First-principles data

With r²SCAN+rVV10, we obtain for monoclinic Tl3Mn2VTe6 (space group C2/m) a unit cell volume of 676.6 Å³ and a number of formula units Z of 2.